Computed values

At the DFT (r2SCAN) level, monoclinic ordered Ta2In0.5Ga0.5 (C2/m, No. 12) shows a mean nearest-neighbour (NN) distance of tantalum for a coordination number of 10 of 2.898 Å.